formula & symmetry & functional & result \\
\hline
BaCuFeF$_{7}$ & Cc & r2SCAN+U and HSE06 & largest longitudinal e 0.31 C/m²; largest longitudinal d 7.9 pC/N; largest shear d 9.9 pC/N; size of hydrostatic d 2.8 pC/N; largest longitudinal g 84.1 mV m/N; largest thickness coupling k2 1.2 % \\
Sc$_{3}$InS$_{6}$ & R3 & r2SCAN & largest longitudinal e 0.21 C/m²; largest longitudinal d 2.6 pC/N; largest shear d 4.5 pC/N; size of hydrostatic d 1.1 pC/N; largest longitudinal g 14.5 mV m/N; largest thickness coupling k2 0.2 % \\
SiSeS & Ima2 & r2SCAN+rVV10 and r2SCAN & largest longitudinal e 0.02 C/m²; size of hydrostatic d 0.6 pC/N; largest thickness coupling k2 0.1 %; largest shear thickness coupling k2 0.2 %; largest clamped film e31f 0.03 C/m²; largest harvesting figure 0.02 GPa \\
ZnMo$_{2}$O$_{7}$ & P2$_{1}$ & r2SCAN & largest longitudinal e 0.26 C/m²; largest longitudinal d 9.2 pC/N; largest shear d 13.5 pC/N; size of hydrostatic d 20.8 pC/N; largest longitudinal g 139 mV m/N; largest thickness coupling k2 3.9 % \\
LaBiAl$_{2}$O$_{6}$ & Imm2 & r2SCAN & largest longitudinal e 3.49 C/m²; largest longitudinal d 18.9 pC/N; largest shear d 38.1 pC/N; size of hydrostatic d 13.3 pC/N; largest longitudinal g 35.0 mV m/N; largest thickness coupling k2 10.8 % \\
Zn$_{2}$PN$_{3}$ & Cmc2$_{1}$ & r2SCAN & largest longitudinal e 0.96 C/m²; largest longitudinal d 3.4 pC/N; largest shear d 4.3 pC/N; size of hydrostatic d 0.7 pC/N; largest longitudinal g 32.1 mV m/N; largest thickness coupling k2 2.4 % \\
Ag$_{2}$HgGeS$_{4}$ & I$\bar{4}$2m & r2SCAN & largest longitudinal e 0.37 C/m²; largest longitudinal d 9.0 pC/N; largest shear d 20.2 pC/N; size of hydrostatic d 0.0 pC/N; largest longitudinal g 70.2 mV m/N; largest thickness coupling k2 1.2 % \\
SnP$_{2}$Se$_{3}$S$_{3}$ & R3 & r2SCAN+rVV10 and r2SCAN & largest longitudinal e 0.12 C/m²; largest longitudinal d 2.3 pC/N; largest shear d 10.2 pC/N; size of hydrostatic d 1.1 pC/N; largest longitudinal g 43.6 mV m/N; largest thickness coupling k2 0.3 % \\